First-principles data

With r2SCAN, we obtain for Zr₃PdCu₂ (space group P4/mmm) a formation energy of -0.27 eV/atom.